* In1 Pd3 (space group Pm-3m): mBEEF unit cell volume (Z = 1) 63.26 Å³
* Cl2 Cs1 F3 Si1 (space group R3): r2SCAN+rVV10 unit cell volume (hexagonal axes, 42 atoms) 985.7 Å³